Task: estimate the DFT (r2SCAN) result for Pt5Ge2Si3 [P4/mmm].
Answer: volume of the unit cell 152.4 Å³ and number of formula units Z 1

Task: estimate the hybrid DFT (HSE06) result for Ba2Ca2Au4As3P [Cm].
Answer: volume of the unit cell 584.5 Å³ and number of formula units Z 2

Q: What does r2SCAN+U give for Fe2O3 (ferric oxide) [Imma]?
A: The volume of the unit cell is 880.8 Å³ and the number of formula units Z is 16.

Q: What does MACE-MPA-0+D3(BJ) (machine-learned potential) give for Hg3Zn5O8 [Pm]?
A: The volume of the unit cell is 225.1 Å³ and the number of formula units Z is 1.

Q: What does PET-MAD-S 1.6 (machine-learned potential) give for CaHgBr3 [R3c]?
A: The volume of the unit cell (hexagonal axes, 30 atoms) is 992.4 Å³.

Task: estimate the DFT (r2SCAN) result for Gd2Zr2N3 [C2/m].
Answer: volume of the unit cell 222.3 Å³, number of atoms in the cell 14 and volume per atom 15.88 Å³

Task: estimate the r2SCAN+rVV10 result for Ta10Sb5As2Te [Pm].
Answer: volume of the unit cell 363.1 Å³ and number of atoms in the cell 18

Q: What does r2SCAN+rVV10 give for CuGa2Te4 [Aem2]?
A: The volume of the unit cell is 802.4 Å³, the number of formula units Z is 4 and the volume per atom is 28.66 Å³.

Task: estimate the hybrid DFT (HSE06) result for corundum-type Mg4Nb2O9.
Answer: volume of the unit cell 320.9 Å³ and number of formula units Z 2

Task: estimate the DFT (r2SCAN) result for Ca2MnAl3 [P4332].
Answer: volume of the unit cell 505.7 Å³ and number of atoms in the cell 24

Task: estimate the DFT (r2SCAN) result for Hf4Ti2Al3N3 [C2/c].
Answer: volume of the unit cell 708.5 Å³, number of formula units Z 4 and volume per atom 14.76 Å³

Task: estimate the MS0 result for Mg3Cu3S4Te2 [P3m1].
Answer: volume of the unit cell 269.4 Å³ and number of atoms in the cell 12

Task: estimate the DFT (PBEsol) result for Cd3HgS2Te2 [R3m].
Answer: volume of the unit cell (hexagonal axes, 24 atoms) 704.0 Å³

Task: estimate the DFT (r2SCAN) result for Hf2NiAl3 [P63/mmc].
Answer: volume of the unit cell (Z = 2) 193.1 Å³ and volume per atom 16.09 Å³

Q: What does rev-vdW-DF2 give for Al2B2N3Sb [Pmm2]?
A: The volume of the unit cell (8 atoms) is 105.5 Å³ and the volume per atom is 13.19 Å³.

Q: What does DFT (PBEsol) give for Ba2ZrTaO6 [Fm-3m]?
A: The volume of the unit cell is 561.7 Å³ and the number of atoms in the cell is 40.